With r2SCAN, we obtain for TmLuO$_3$ [R$\bar{3}$] a unit cell volume (hexagonal axes, 30 atoms) of 411.3 Å³. Calculations on In$_2$Ga$_3$As$_4$Sb [R3m] with PET-OMat-S (machine-learned potential) yield a unit cell volume (hexagonal axes) of 822.8 Å³ and a number of formula units Z of 3. Calculations on SrAg$_4$Cd [P$\bar{6}$m2] with r2SCAN yield a unit cell volume (Z = 1) of 133.7 Å³. Calculations on NbCu$_4$Si$_2$ [P4$_2$/mnm] with r2SCAN yield a unit cell volume of 179.3 Å³ and a number of formula units Z of 2. With PBEsol, we obtain for Pd2Te [P63/mmc] a unit cell volume of 113.6 Å³ and a number of formula units Z of 2. With r2SCAN, we obtain for Cu$_3$GaS$_6$ [Cmmm] (remark: doubtful: it relaxed to a cell whose proportions differ from the given one's by over 8%) a unit cell volume (Z = 2) of 361.6 Å³. With PBE, we obtain for KLaHfTiO$_6$ [F$\bar{4}$3m] a unit cell volume of 522.6 Å³, a number of atoms in the cell of 40 and a volume per atom of 13.07 Å³. Calculations on BaMg5P4 [P-3m1] with PBEsol yield a unit cell volume (10 atoms) of 217.6 Å³. Calculations on W$_2$RhCo [P4/mmm] with r2SCAN yield a unit cell volume of 55.01 Å³ and a number of atoms in the cell of 4. With HSE06, we obtain for MgNi2AsP [Fmm2] a unit cell volume (Z = 4) of 282.6 Å³ and a volume per atom of 14.13 Å³. With PBE, we obtain for ZrNb$_3$Si$_4$ [Pmm2] a unit cell volume of 131.9 Å³ and a number of formula units Z of 1. Calculations on SrHf(BO$_3$)$_2$ [R$\bar{3}$c] with r2SCAN yield a unit cell volume (hexagonal axes) of 730.8 Å³ and a number of formula units Z of 6. Calculations on Li$_5$Si$_2$ [R$\bar{3}$m] with r2SCAN yield a unit cell volume (hexagonal axes, Z = 3) of 300.1 Å³ and a volume per atom of 14.29 Å³. With r2SCAN, we obtain for Ba$_2$CePdO$_6$ [Fm$\bar{3}$m] a unit cell volume (40 atoms) of 594.0 Å³. Calculations on Zr$_2$Ag$_3$ [I4/mmm] with rev-vdW-DF2 yield a unit cell volume of 192.3 Å³, a number of atoms in the cell of 10 and a volume per atom of 19.23 Å³. With r2SCAN+rVV10, we obtain for LiNaMoSe4 [I-4] a unit cell volume (14 atoms) of 422.4 Å³. With LDA, we obtain for thortveitite-type cadmium pyroarsenate a unit cell volume (22 atoms) of 294.4 Å³. Calculations on SrB$_2$S$_4$ [R$\bar{3}$] with BEEF-vdW yield a unit cell volume (hexagonal axes, Z = 9) of 1466 Å³. With HSE06, we obtain for Zr$_3$TiO$_8$ [I$\bar{4}$2m] a unit cell volume of 263.3 Å³, a number of formula units Z of 2 and a volume per atom of 10.97 Å³. Calculations on CrVO4-type titanium orthosilicate with PBE+U yield a unit cell volume (Z = 4) of 271.5 Å³ and a volume per atom of 11.31 Å³. Calculations on ordered Cd$_{0.75}$Zn$_{0.25}$S [Cm] with MACE-MPA-0 (machine-learned potential) yield a unit cell volume of 394.1 Å³ and a number of atoms in the cell of 16. Calculations on MgCdTe2 [P4/mmm] with r2SCAN yield a unit cell volume (4 atoms) of 109.5 Å³. With GAM, we obtain for CsAs$_4$N$_3$O$_6$ [P6/mmm] a unit cell volume (Z = 1) of 263.8 Å³ and a volume per atom of 18.84 Å³. With r2SCAN+rVV10, we obtain for Cs$_2$SnI$_2$Cl$_2$ [Fmm2] a unit cell volume of 1164 Å³ and a number of atoms in the cell of 28.